{"compound": "ordered AlP0.75As0.25", "space_group": "R3m", "method": "PET-MAD-S 1.6 (machine-learned potential)", "cell volume (hexagonal axes, 24 atoms) [Å³]": 506.4, "volume per atom [Å³]": 21.10}
{"compound": "B2NP", "space_group": "P-4m2", "method": "optB88-vdW", "cell volume [Å³]": 35.80, "number of formula units Z": 1}
{"compound": "BaCa2Zn11", "space_group": "Immm", "method": "vdW-DF-cx", "cell volume [Å³]": 521.0, "number of formula units Z": 2, "volume per atom [Å³]": 18.61}
{"compound": "Ni7Si3", "space_group": "C2/m", "method": "PBEsol", "cell volume [Å³]": 211.1, "number of formula units Z": 2}